Computed values

| crystal | space group | case | method | result | expt. |
|---|---|---|---|---|---|
| BiSrS₂F (001) | #129 | S-terminated, with Bi beneath | r2SCAN+rVV10 | surface energy per unit area 0.28 J/m^2 | - |
| Cu0.9Ag0.1InTe2 | I-42d | random alloy | r2SCAN+rVV10 | mixing enthalpy 1.7 meV/atom; regular-solution interaction parameter 0.075 eV per shared site; density 6.03 g/cm³; excess volume relative to Vegard's law 0.0 % | - |
| rock-salt CdS | Fm-3m | +3.6% biaxial strain in the (111) plane | LDA (VWN) | calculated electronic band gap 0.00 eV | unstrained CdS (wurtzite, P63mc): band gap 2.41 eV (direct) |
| K₃Ta₃O₁₂B₂ | #189 | - | DFT-r2SCAN | electron Fröhlich coupling constant 2.55; electron polaron binding energy 199 meV; polaron mass for electrons 1.1 m0; Fröhlich α (holes) 7.60; average longitudinal optical (LO) phonon energy 75 meV | - |
| Zn₃Cd₃SeTe₅ | #10 | - | DFT-r2SCAN | atomic volume 25.4 Å³/atom | - |
| La₂Si₃O₉ (001) | #12 | terminated by half a layer of O, with 2 O and Si beneath | DFT-r2SCAN | surface energy per unit area 1.00 J/m^2 | - |
| AuPtSe₄ | #12 | - | r2SCAN+rVV10 | density 9.51 g/cm³ | - |
| ordered Mg₀.₅Zn₀.₅Pd | #225 | - | optB88-vdW | enthalpy of formation -0.66 eV per atom | - |